Calculated properties

| crystal | space group | method | minimum direct band gap (evGW0) [eV] |
|---|---|---|---|
| HgAg2GeTe2Se2 | C2 | evGW0 from r²SCAN | 0.52 |